crystal, space group, system, theory, electronic heat capacity coefficient γ [mJ/(mol K²)]
Ta5W4Ni, P4/mmm, -, PBEsol+DMFT, 22.52
Ti2GeN, R-3m, "(11-20) surface, d_slab = 4.5 Å", PBEsol+DMFT, 11.452
Pt2Mo, I4/mmm, -, PBEsol+DMFT, 4.716
Nb2Ta2GeSi, P4mm, -, PBEsol+DMFT, 7.428
Ni4Co, I4/m, -, PBEsol+DMFT, 136.80
RuMo, P-6m2, -, PBEsol+DMFT, 4.816
NbTa3C5, Cm, -, PBEsol+DMFT, 7.686
Sn2TiIn3O6, C2/m, -, PBEsol+DMFT, 30.98